Crystal  Symmetry  Method  Result
NaInAs2 (sodium indium arsenide)  P-421m  r2SCAN+rVV10  atomic volume 26 Å³/atom
Ag2PbNpBr8 (silver lead neptunium bromide)  P-1  r2SCAN+rVV10  hole effective mass m_h* at 17° to the [1−10] axis 0.76 m0; m_h* (20° from c*) 0.92 m0; hole effective mass m_h* at 11° to the [110] axis 14 m0